Computed values

formula	space group	method	cell volume V [Å³]	number of atoms in the cell
LuMoO4I	C2/m	B3LYP	546.6	28